1. MgPt4Pd4 (I4/mmm): PBEsol+DMFT Sommerfeld coefficient γ 23.328 mJ/(mol K²)
2. Ca3TiN3 (No. 63): PBEsol+DMFT Sommerfeld coefficient γ 4.389 mJ/(mol K²)